Computed values

Within PET-MAD-S 1.6 (machine-learned potential), Sc₄IrAg₂Zn in No. 166 is found to have a unit-cell volume (hexagonal axes) of 447.8 Å³, a number of formula units Z of 3 and a volume per atom of 18.66 Å³.